Calculated properties

| Formula | Symmetry | System | Method | Share of the heat-carrying phonons' scattering that is by four-phonon collisions at 200 K by the Boltzmann equation in r2SCAN [%] |
|---|---|---|---|---|
| Ba2TiO4 | C2/m | temperature: 200 | r²SCAN | 19 |